rigid-ion Morse (force field) predicts that ordered Sr$_{0.5}$Ca$_{0.5}$TiO$_3$ (Pmc2$_1$) has a cell volume V (20 atoms) of 234.0 Å³.